Simulation summary

Ni3Cu3Sn2 (Pm) by PET-OMat-S (machine-learned potential) -> cell volume (8 atoms) 108.6 Å³
InAg (P-3m1, trigonal) by GGA-PBE -> volume of the conventional unit cell (Z = 2) 88.69 Å³